Calculated properties

Crystal; Symmetry; Theory; Hole effective mass mh* harmonically averaged over directions [m_e]
InGaSSe; Pm; PBEsol+D3(BJ); 0.313
GaAl2B2N5; R3m; vdW-DF2; 0.816